orthorhombic Sc₂Cu₂Al₂InSn (Cmmm), under biaxial strain of +0.75% in the (100) plane by r2SCAN -> longest Sc bond length in the first coordination shell 2.961 Å, strain perpendicular to the (100) plane -0.572 %